{"formula": "tetragonal Cu2Bi2CaO4Se2", "sg": "I4/mmm, no. 139", "xc": "r2SCAN+rVV10", "unit cell volume [Å³]": 378.8, "number of atoms in the cell": 22}
{"formula": "orthorhombic vanadium tin oxide VSnO4", "sg": "Cmmm, no. 65", "xc": "r2SCAN", "unit cell volume (Z = 2) [Å³]": 131.7, "volume per atom [Å³]": 10.97}
{"formula": "tetragonal rubidium sodium cadmium selenide RbNaCdSe2", "sg": "I-4m2, no. 119", "xc": "r2SCAN+rVV10", "unit cell volume [Å³]": 285.3, "number of formula units Z": 2}
{"formula": "orthorhombic silver selenide Ag2Se", "sg": "P212121, no. 19", "xc": "PET-MAD-S 1.6 (machine-learned potential)", "unit cell volume [Å³]": 240.8, "number of formula units Z": 4}
{"formula": "GaAl3N3Sb", "sg": "Cm", "xc": "HSE12", "unit cell volume [Å³]": 244.9, "number of atoms in the cell": 16}
{"formula": "Co2Si", "sg": "Fm-3m", "xc": "PBE", "unit cell volume (Z = 4) [Å³]": 146.6}
{"formula": "cubic SrZrO3", "sg": "Pm-3m", "xc": "optB88-vdW", "unit cell volume (Z = 1) [Å³]": 72.31, "volume per atom [Å³]": 14.46}
{"formula": "monoclinic LiInP2O6", "sg": "C2, no. 5", "xc": "MACE-MPA-0+D3(BJ) (machine-learned potential)", "unit cell volume [Å³]": 247.7, "number of atoms in the cell": 20}
{"formula": "MgCu2ZrTe4", "sg": "I-42m", "xc": "r2SCAN+rVV10", "unit cell volume (Z = 2) [Å³]": 474.1}
{"formula": "tetragonal ordered Cs0.25Rb0.75BaAs0.5Sb0.5", "sg": "I4mm, no. 107", "xc": "r2SCAN", "unit cell volume [Å³]": 1154, "number of atoms in the cell": 24}
{"formula": "trigonal hafnium molybdenum nitride HfMoN2", "sg": "P-3m1, no. 164", "xc": "r2SCAN", "unit cell volume (4 atoms) [Å³]": 43.64, "volume per atom [Å³]": 10.91}
{"formula": "tetragonal ordered ZnSe0.8S0.2", "sg": "I-4, no. 82", "xc": "r2SCAN+rVV10", "unit cell volume (20 atoms) [Å³]": 435.4, "volume per atom [Å³]": 21.77}